{"compound": "Rb3CdNp2O9", "space_group": "P3m1", "system": "237Np Mössbauer spectrum", "method": "r²SCAN", "average Mössbauer isomer shift (IS) referenced to NpAl2 [mm/s]": -68}